crystal	symmetry	theory	result
RuWO<sub>5</sub>	Amm2	PET-MAD-S 1.6 (machine-learned potential)	cell volume 180.7 Å³; number of atoms in the cell 14; volume per atom 12.91 Å³
HgAs2	Fmmm	rMS-RPBEl	unit cell volume 300.3 Å³; number of atoms in the cell 12
MgZnHg<sub>2</sub>Te<sub>4</sub>	I-4	DFT (PBE)	unit cell volume 554.1 Å³; number of formula units Z 2
MoPt<sub>5</sub>Si	P4/mmm	r2SCAN meta-GGA	volume of the conventional unit cell (Z = 1) 107.9 Å³; volume per atom 15.41 Å³
Mg<sub>2</sub>Pd<sub>8</sub>In	C2/m	r2SCAN meta-GGA	volume of the unit cell (22 atoms) 342.3 Å³
Cd3ZnS4	R3m	MACE-MPA-0 (machine-learned potential)	conventional cell volume (hexagonal axes) 593.7 Å³; number of formula units Z 3; volume per atom 24.74 Å³
ZrMoV4	F-43m	r2SCAN meta-GGA	cell volume 365.7 Å³; number of atoms in the cell 24; volume per atom 15.24 Å³
Th3P4-type La<sub>3</sub>Te<sub>4</sub>	-	DFT (PBE)	unit cell volume (Z = 4) 910.3 Å³
InAlSb2	R3m	PET-MAD-S 1.6 (machine-learned potential)	unit cell volume (hexagonal axes) 385.7 Å³; number of formula units Z 3
TiPdNiSn	F-43m	PET-OMat-S (machine-learned potential)	volume of the unit cell 251.1 Å³; number of atoms in the cell 16
Li2Cr2Al2O7	P-31c	PBE+U	unit cell volume 352.3 Å³; number of formula units Z 2
K<sub>4</sub>BaP<sub>2</sub>Se	I4/mcm	r2SCAN meta-GGA	cell volume V (32 atoms) 1015 Å³
Ba<sub>3</sub>Pd<sub>4</sub>Zn<sub>7</sub>	C2/m	r2SCAN meta-GGA	volume of the conventional unit cell 616.6 Å³; number of formula units Z 2
Y4Cu3AgSe8	P3m1	r2SCAN meta-GGA	cell volume 381.9 Å³; number of formula units Z 1; volume per atom 23.87 Å³
ordered CuIn<sub>0.5</sub>Ga<sub>0.5</sub>Te<sub>2</sub>	Pmm2	r2SCAN meta-GGA	conventional cell volume (8 atoms) 230.4 Å³; volume per atom 28.80 Å³
KPb<sub>2</sub>F<sub>5</sub>	I4/mmm	r2SCAN+rVV10	volume of the unit cell 272.5 Å³; number of atoms in the cell 16
UTcRuGa	F-43m	DFT (PBE)	volume of the conventional unit cell (16 atoms) 269.6 Å³
FeOF (iron oxyfluoride)	Amm2	r2SCAN+rVV10	unit cell volume (6 atoms) 72.30 Å³; volume per atom 12.05 Å³
ordered Ba<sub>0.5</sub>Ca<sub>0.5</sub>Cu<sub>2</sub>Si<sub>2</sub>N	Cmmm	HSE06 hybrid DFT	unit cell volume 381.1 Å³; number of atoms in the cell 24
GeSiO<sub>4</sub>	P321	r2SCAN meta-GGA	unit-cell volume 199.7 Å³; number of formula units Z 2
CuZr	Cm	PET-OMAD-S (machine-learned potential)	unit-cell volume (Z = 8) 269.9 Å³; volume per atom 16.87 Å³
BaPd2Sb2	P4/nmm	r2SCAN meta-GGA	volume of the unit cell (10 atoms) 245.6 Å³
PtCu<sub>3</sub>	P6<sub>3</sub>/mmc	DFT (PBEsol)	conventional cell volume 98.61 Å³; number of atoms in the cell 8
YPd<sub>3</sub>Au<sub>4</sub>	Immm	r2SCAN+SOC	cell volume 276.9 Å³; number of atoms in the cell 16; volume per atom 17.30 Å³